Simulation summary

rhombohedral In3SbTe3 (R3m) | r2SCAN+rVV10 | volume of the unit cell (hexagonal axes) 741.5 Å³ | number of formula units Z 3
tetragonal SrIrGa (P4/nmm) | DFT (r2SCAN) | volume of the unit cell (Z = 2) 143.0 Å³
triclinic C11H14N2O3 (P1) | r2SCAN+rVV10 | volume of the unit cell (60 atoms) 549.6 Å³ | volume per atom 9.160 Å³
orthorhombic KNa2CuGe4 (Pmmn) | DFT (PBE) | volume of the unit cell (Z = 2) 405.8 Å³
willemite-II silicon nitride | SevenNet-l3i5 (machine-learned potential) | volume of the unit cell (Z = 4) 273.0 Å³ | volume per atom 9.749 Å³
cubic LaYOs4 (F-43m) | DFT (r2SCAN) | volume of the unit cell 446.2 Å³ | number of atoms in the cell 24
YInSTe (R3m) | DFT (r2SCAN) | volume of the unit cell (hexagonal axes) 368.5 Å³ | number of formula units Z 3
tetragonal ScPtGe2As5 (P4/nmm) | r2SCAN+rVV10 | volume of the unit cell 352.3 Å³ | number of formula units Z 2
orthorhombic Cu3CoO4 (Pmma) | r2SCAN+U | volume of the unit cell (16 atoms) 163.5 Å³
VW2GeSi5 (I4mm) | DFT (r2SCAN) | volume of the unit cell (18 atoms) 241.6 Å³
rhombohedral Li2SbPO6 (R-3) | DFT (PBEsol) | volume of the unit cell (hexagonal axes) 265.3 Å³ | number of atoms in the cell 30 | volume per atom 8.842 Å³
KAgCa2Cl6 (Pmmn) | r2SCAN+rVV10 | volume of the unit cell (Z = 2) 502.4 Å³
trigonal Ga3PAs2 (P3m1) | PET-OMAD-S (machine-learned potential) | volume of the unit cell 130.8 Å³ | number of formula units Z 1
CrTi5ZrN7 (R3m) | PET-OMat-S (machine-learned potential) | volume of the unit cell (hexagonal axes, Z = 3) 413.2 Å³
tetragonal Sr2HfPbO6 (P4/mmm) | MACE-MPA-0 (machine-learned potential) | volume of the unit cell (Z = 1) 149.2 Å³ | volume per atom 14.92 Å³
orthorhombic Cr5Ge (Cmmm) | DFT (PBEsol) | volume of the unit cell (12 atoms) 138.0 Å³
tetragonal ZrScAu2 (P4mm) | r2SCAN-L | volume of the unit cell 80.48 Å³ | number of formula units Z 1 | volume per atom 20.12 Å³
Sc2ZnSiO6 (P21/c) | rigid-ion Morse (force field) | volume of the unit cell 198.0 Å³ | number of formula units Z 2 | volume per atom 9.901 Å³
LiRh4Al8 (I4/mmm) | DFT (PBE) | volume of the unit cell (Z = 2) 405.1 Å³
tetragonal ZrSiGe2 (P-4m2) | DFT (PBEsol) | volume of the unit cell 97.53 Å³ | number of formula units Z 1
tetragonal CoCuAl2 (P4/mmm) | DFT (LDA) | volume of the unit cell 46.61 Å³ | number of formula units Z 1
Zn2GeSiP4 (I-4) | DFT (r2SCAN) | volume of the unit cell 310.4 Å³ | number of formula units Z 2
Hf3NbN4 (R-3m) | RPBE | volume of the unit cell (hexagonal axes) 281.8 Å³ | number of formula units Z 3
Ca3Ga4Ge4 (C2/m) | DFT (r2SCAN) | volume of the unit cell 481.6 Å³ | number of formula units Z 2 | volume per atom 21.89 Å³